compound	symmetry	method	result
BaSr2Si3O9	P-1	r2SCAN meta-GGA	volume of the unit cell (Z = 2) 434.7 Å³; volume per atom 14.49 Å³
Ni3Mn2V(PO4)6	R3	r²SCAN+U	volume of the unit cell (hexagonal axes) 1281 Å³; number of atoms in the cell 108; volume per atom 11.86 Å³
tetragonal SrZrO₂Te	P4mm	SevenNet-l3i5 (machine-learned potential)	unit cell volume (Z = 1) 111.2 Å³
monoclinic RbNp₃O₈	Cm	r2SCAN meta-GGA	cell volume V (Z = 4) 840.0 Å³